Computed values

Q: What does DFT (r2SCAN) give for ZrTiNb4Mo6 (C2/m)?
A: The density of states N(E) averaged over approximately EF ± 0.4 eV is 0.968 states/eV per atom.

Task: estimate the DFT (r2SCAN) result for Pd8Zn2P (P4/mmm).
Answer: real part of the dielectric function at 633 nm -7.6 and absorptive part ε2 of the complex permittivity for 633 nm light 24

Q: What does r²SCAN+rVV10 give for ScAlTe3(010) surface (Ama2) (Te-terminated, with Te and Al beneath)?
A: The surface energy is 0.08 J/m².

Experiment gives FePt (CuAuI type, P4/mmm) an ordered moment of 2.8 μB (for Fe, 300 K, atomically ordered).
Task: estimate the AM05 result for iron platinum (FePt) (P4/nmm).
Answer: density of states N(E) averaged over approximately EF ± 0.2 eV 0.757 states/eV per atom, average vF 3.958 10⁵ m/s, spin polarization around the Fermi energy -33.04 % and maximum local spin moment 2.838 Bohr magnetons